Computed values

Task: estimate the DFT (PBEsol) result for Ga3N2P in Imm2.
Answer: density of electronic states g(E) within roughly 0.4 eV on either side of the Fermi level 0.029 states/eV per atom

Task: estimate the HSE06 hybrid DFT result for Al27CoNb24 in R-3m.
Answer: density of electronic states g(E) within roughly 0.4 eV on either side of the Fermi level 0.445 states/eV per atom

Q: What does rev-vdW-DF2 give for Ag4Cu10NiPt in Pm?
A: The density of electronic states g(E) within roughly 0.4 eV on either side of the Fermi level is 0.396 states/eV per atom.

Q: What does revTPSS give for Cr2Hf3Mo6Zr in R3m?
A: The density of electronic states g(E) within roughly 0.4 eV on either side of the Fermi level is 0.650 states/eV per atom.

Q: What does r2SCAN meta-GGA give for Sc substituting for Ta (site 2 of 3) in ZrTaC2 in P3m1 (1 in 9)?
A: The density of electronic states g(E) within roughly 0.4 eV on either side of the Fermi level is 0.241 states/eV per atom.

Q: What does SOGGA give for Cr2FeGa in Immm?
A: The density of electronic states g(E) within roughly 0.4 eV on either side of the Fermi level is 0.899 states/eV per atom.

Q: What does r2SCAN meta-GGA give for Ta4FeP in P4/mcc (+2.4% biaxial strain in the (001) plane, other dimensions held)?
A: The density of electronic states g(E) within roughly 0.4 eV on either side of the Fermi level is 0.766 states/eV per atom, the E_strain is 29.36 meV per atom and the average in-plane stress (tensile positive) is 11.89 GPa.

Q: What does WC give for PtPd3Fe4 in I4/mmm (spins ferromagnetic)?
A: The density of electronic states g(E) within roughly 0.4 eV on either side of the Fermi level is 0.708 states/eV per atom, the spin polarization around the Fermi energy is -52.41 % and the highest spin moment of any atom is 2.933 μ_B.